Q: What does optPBE-vdW give for W6RuCo in Pm-3?
A: The unit cell volume (8 atoms) is 123.4 Å³.

Q: What does rev-vdW-DF2 give for Heusler alloy Ru2TiGe?
A: The unit cell volume (Z = 4) is 224.1 Å³.

Q: What does DFT-PBEsol give for Li2RhInO4 in P-3m1?
A: The unit cell volume is 99.68 Å³ and the number of atoms in the cell is 8.

Q: What does BEEF-vdW give for Sr2BN2Br in R-3m?
A: The conventional cell volume (hexagonal axes, 18 atoms) is 407.4 Å³.

Task: estimate the DFT-PBEsol result for the manganese beryllium selenide MnBeSe2 in P-4m2.
Answer: unit cell volume (Z = 1) 81.83 Å³

Q: What does SevenNet-0 (machine-learned potential) give for the indium aluminum nitride In5AlN6 in R3?
A: The cell volume V (hexagonal axes, Z = 3) is 542.6 Å³ and the volume per atom is 15.07 Å³.

Q: What does r²SCAN+rVV10 give for AsF6B in P212121?
A: The volume of the conventional unit cell (32 atoms) is 479.7 Å³.

Q: What does MACE-MPA-0 (machine-learned potential) give for BaCo4InO7 in F-43m?
A: The cell volume V (52 atoms) is 717.9 Å³.